{"formula": "TaWPd2", "sg": "P4mm", "xc": "vdW-DF3-opt1", "unit-cell volume (Z = 1) [Å³]": 62.97}
{"formula": "Mo₃STe₅", "sg": "#156", "xc": "rVV10", "unit-cell volume [Å³]": 226.2, "number of atoms in the cell": 9}
{"formula": "Ta₂ReAl", "sg": "#225", "xc": "DFT-r2SCAN", "unit-cell volume [Å³]": 261.0, "number of atoms in the cell": 16}
{"formula": "SnSiO₄", "sg": "#3", "xc": "DFT-r2SCAN", "unit-cell volume [Å³]": 280.9, "number of formula units Z": 3}